Computed values

Within r2SCAN shifted to the HSE06 gap, Ruddlesden-Popper Ca4Ti3O10 is found to have a refractive index extrapolated to infinite wavelength of 2.14, an ε_inf of 4.60, a refractive index at 589 nm of 2.22, a long-wavelength Δn of 0.024, a birefringence at 589 nm of 0.025 and an Abbe number of 21.
Within r2SCAN shifted to the HSE06 gap + spin-orbit coupling, Sr2ZnBiSb in No. 36 is found to have a refractive index extrapolated to infinite wavelength of 3.61, an ε_inf of 13.0, a refractive index at 589 nm of 4.23, a long-wavelength Δn of 0.112, a birefringence at 589 nm of 0.291 and an absorption threshold for vertical transitions at α = 1 μm⁻¹ of 0.40 eV.